Formula; Space group; Theory; Remark; Result
CaPdVO5; P-1, triclinic; r²SCAN; -; total magnetic moment per formula unit 0.00 μB
RuCoCuGa; P4mm, tetragonal; PBEsol; another spin order may be lower; net magnetic moment 1.76 μB per formula unit
Y4TeSe3; P63/mmc, hexagonal; r²SCAN+rVV10; -; total spin moment 0.00 μB/formula unit
Au2CdSn; Pm, monoclinic; r²SCAN; -; net magnetic moment 0.00 μB/formula unit
TiVN2; Fd-3m; PBEsol; -; total magnetic moment per formula unit 0.00 μB
Fe11V8O30; P-1, triclinic; r²SCAN+U; -; magnetic moment per formula unit 26.00 μB
KBa2PCl2; P-3m1; r²SCAN+rVV10; -; net moment 0.00 μB/formula unit
Be12SiB6; Pmm2, orthorhombic; PBEsol; -; net moment 0.00 μB/formula unit
Ti3Ru; Immm, orthorhombic; r²SCAN; -; magnetic moment 0.00 μB/formula unit
NaLaEuH6; P3, trigonal; r²SCAN; -; net magnetic moment 7.00 μB per formula unit
FeRh4AuGa2; P4/mmm, tetragonal; HSE06; another spin order may be lower; net magnetic moment 5.33 μB per formula unit
VF2; P-3m1; r²SCAN+U; -; magnetic moment 0.00 μB per formula unit
Cr2Mo2N5; I4/mmm, tetragonal; r²SCAN; -; magnetic moment 0.00 μB per formula unit
ZrMo3O8; P3m1, trigonal; r²SCAN; -; magnetic moment 0.00 μB/formula unit
Cu2NiF8; P21/c, monoclinic; r²SCAN+U; -; magnetic moment per formula unit 2.00 μB
Sb2SiS4; R-3m, rhombohedral; HSE06+D3; -; total magnetic moment per formula unit 0.00 μB